Crystal & Space group & measured & Theory & Result \\
\hline
NiPd2Au & P4/mmm & - & r2SCAN + spin-orbit coupling & magnetic anisotropy energy density 1.01 MJ/m³; MAE 0.37 meV per magnetic atom \\
manganese selenide (MnSe) & P4/nmm & - & r2SCAN + spin-orbit coupling & magnetic anisotropy energy density 1.08 MJ/m³; MAE 0.31 meV per magnetic atom \\
Fe2ZnC & R3m & - & r2SCAN + spin-orbit coupling & magnetic anisotropy energy density -0.56 MJ/m³; MAE -0.074 meV per magnetic atom; spin magnetisation 0.87 T \\
VPd$_7$ & I4/mmm & - & r2SCAN + spin-orbit coupling & magnetic anisotropy energy density 0.066 MJ/m³; MAE 0.048 meV per magnetic atom \\
CoPt & I41/amd & CoPt (L1_0 (CuAu I type), ordered, P4/mmm): magnetic anisotropy constant 5 MJ/m³; CoPt (tetragonal, P4/mmm): saturation magnetisation 1 T & r2SCAN + spin-orbit coupling & magnetic anisotropy energy density -2.15 MJ/m³; MAE -0.36 meV per magnetic atom; spin magnetisation 1.05 T \\
V$_4$Ru$_5$In & P4/mmm & - & r2SCAN + spin-orbit coupling & magnetic anisotropy energy density 0.22 MJ/m³; MAE 0.049 meV per magnetic atom; spin magnetisation 0.17 T \\
Sc$_5$FeCu$_4$ & P4/mmm & - & r2SCAN + spin-orbit coupling & magnetic anisotropy energy density -0.29 MJ/m³; MAE -0.31 meV per magnetic atom; spin magnetisation 0.08 T \\
ScTaFe2 & P4/mmm & - & r2SCAN + spin-orbit coupling & magnetic anisotropy energy density 2.05 MJ/m³; MAE 0.37 meV per magnetic atom \\
Ta$_3$CrGa$_2$C$_2$ & P3m1 & - & r2SCAN + spin-orbit coupling & magnetic anisotropy energy density -1.88 MJ/m³; MAE -1.3 meV per magnetic atom \\
MnNi$_2$CuN & P4/mmm & - & r2SCAN + spin-orbit coupling & magnetic anisotropy energy density -1.24 MJ/m³; MAE -0.41 meV per magnetic atom \\
AgCrSnSe$_4$ & Imma & - & r2SCAN + spin-orbit coupling & magnetic anisotropy energy density 0.080 MJ/m³; MAE 0.083 meV per magnetic atom \\
VFe$_{14}$Zn & Cmmm & - & r2SCAN + spin-orbit coupling & magnetic anisotropy energy density 0.28 MJ/m³; MAE 0.022 meV per magnetic atom; anisotropy field 0.34 T; magnetic hardness parameter 0.29; theoretical limit of the magnetic energy product (BH)_max 465 kJ/m³; spin magnetisation 2.06 T \\
Cr$_2$Ni$_9$Cu & P4/mmm & - & r2SCAN + spin-orbit coupling & magnetic anisotropy energy density 0.10 MJ/m³; MAE 0.028 meV per magnetic atom; spin magnetisation 0.30 T \\
V4Cr3Al & P4/mmm & - & r2SCAN + spin-orbit coupling & magnetic anisotropy energy density 0.097 MJ/m³; MAE 0.0090 meV per magnetic atom \\
Mn3CoRh2As3 & Amm2 & - & r2SCAN + spin-orbit coupling & magnetic anisotropy energy density 0.86 MJ/m³; MAE 0.17 meV per magnetic atom; anisotropy field 2.3 T; magnetic hardness parameter 1.12; theoretical limit of the magnetic energy product (BH)_max 172 kJ/m³; spin magnetisation 0.93 T \\
CaCo$_4$P$_2$ & P4$_2$/mnm & - & r2SCAN + spin-orbit coupling & magnetic anisotropy energy density 1.47 MJ/m³; MAE 0.20 meV per magnetic atom \\
VFeRhGa & F$\bar{4}$3m & - & r2SCAN + spin-orbit coupling & magnetic anisotropy energy density -0.50 MJ/m³; MAE -0.16 meV per magnetic atom \\
CaZrV2O7 & C2 & - & r2SCAN + spin-orbit coupling & magnetic anisotropy energy density 0.0009 MJ/m³; MAE 0.0004 meV per magnetic atom; spin magnetisation 0.15 T \\
Tl$_2$Cr$_2$AsS$_6$ & C2/m & - & r2SCAN + spin-orbit coupling & magnetic anisotropy energy density 0.0066 MJ/m³; MAE 0.0051 meV per magnetic atom \\
CoTiTe$_2$ & Cmce & - & r2SCAN + spin-orbit coupling & magnetic anisotropy energy density 1.09 MJ/m³; MAE 0.62 meV per magnetic atom; spin magnetisation 0.13 T \\
VPd$_6$Cu & P4/mmm & - & r2SCAN + spin-orbit coupling & magnetic anisotropy energy density 0.065 MJ/m³ \\
MnAu & P4/mmm & - & r2SCAN + spin-orbit coupling & magnetic anisotropy energy density -19.3 MJ/m³; MAE -4.0 meV per magnetic atom \\
Ti$_4$Co$_3$Rh & R$\bar{3}$m & - & r2SCAN + spin-orbit coupling & magnetic anisotropy energy density 0.0078 MJ/m³; MAE 0.0018 meV per magnetic atom; spin magnetisation 0.36 T \\